Computed values

Formula & Symmetry & Method & Result \\
\hline
Co2NiGa3 & P-3m1 & SevenNet-0 (machine-learned potential) & volume of the conventional unit cell 144.7 Å³; number of atoms in the cell 12; volume per atom 12.06 Å³ \\
hexagonal LiPt$_{2}$ intermetallic & P6$_{3}$/mmc & r2SCAN & unit-cell volume (Z = 4) 200.2 Å³; volume per atom 16.68 Å³ \\
monoclinic CN$_{2}$S$_{2}$Cl$_{2}$ & C2/m & r²SCAN+D4 & cell volume V (Z = 4) 614.6 Å³; volume per atom 21.95 Å³ \\
MgZnO2 & Ima2 & PBE & cell volume V 397.7 Å³; number of formula units Z 8 \\
hexagonal Au$_{5}$Cd intermetallic & P$\bar{6}$2m & OFR2 & cell volume (6 atoms) 105.0 Å³ \\
rhombohedral calcium nickel tin phosphide (Ca$_{4}$NiSn$_{8}$P$_{8}$) & R$\bar{3}$m & r2SCAN & unit cell volume (hexagonal axes, 63 atoms) 1486 Å³; volume per atom 23.59 Å³ \\
tetragonal lanthanum nickel silicide (LaNi$_{2}$Si$_{5}$) & P4mm & r2SCAN & unit cell volume 123.4 Å³; number of formula units Z 1; volume per atom 15.42 Å³ \\
trigonal B$_{6}$N$_{3}$AsP$_{2}$ & P31m & PET-OMat-S (machine-learned potential) & conventional cell volume (Z = 1) 109.7 Å³ \\
RbCuZrS3 & Cmcm & MS2 & volume of the unit cell (24 atoms) 540.0 Å³ \\
tetragonal chromium tungsten oxide (CrWO$_{4}$) & I4$_{1}$md & HSE06 & volume of the conventional unit cell 253.9 Å³; number of atoms in the cell 24; volume per atom 10.58 Å³ \\
orthorhombic C$_{8}$O$_{4}$Se$_{2}$ & Pnnm & rVV10 & cell volume V 412.7 Å³; number of atoms in the cell 28 \\
monoclinic magnesium mercury fluoride (MgHgF$_{4}$) & C2/c & r²SCAN+rVV10 & unit-cell volume (24 atoms) 301.4 Å³; volume per atom 12.56 Å³ \\